Computed values

A F atom occupying a Se lattice site in Ag2CdSnSe3S (No. 8) (Wyckoff site 4b, x = 0.12, y = 0.24, z = 0.74, growth conditions minimizing the defect formation energy) was studied in r²SCAN+rVV10 with HSE06 band edges (remark: further charges may be stable), where its formation energy with Fermi level at valence band top (charge +1) equals 0.69 eV and its formation energy with Fermi level at valence band top (charge -1) equals 2.21 eV. Within r²SCAN with HSE06 band edges, a C atom occupying a Si lattice site in Ru2HfSi (No. 225) (in the growth environment that most promotes this defect) (remark: further charges may be stable) is found to have a formation energy with Fermi level at valence band top (charge 0) of 4.27 eV and a formation energy with Fermi level at valence band top (charge -2) of 5.02 eV. A H interstitial defect in WSeS (No. 164) (in the growth environment that most promotes this defect) was studied in r²SCAN+rVV10 with HSE06 band edges, where its formation energy with Fermi level at valence band top (charge +1) equals 1.34 eV and its formation energy with Fermi level at valence band top (charge -1) equals 3.50 eV. A Fe atom occupying a Ga lattice site in GaAlTe3 (No. 9) (in the growth environment that most promotes this defect) was studied in r²SCAN+rVV10 with HSE06 band edges, where its formation energy with Fermi level at valence band top (charge 0) equals 0.52 eV, its formation energy with Fermi level at valence band top (charge -1) equals 1.09 eV and its formation energy with Fermi level at valence band top (charge -2) equals 2.80 eV.